Calculated properties

- Ba2 Br6 Sr1 (P-62m): AM05 volume of the unit cell 288.3 Å³, number of atoms in the cell 9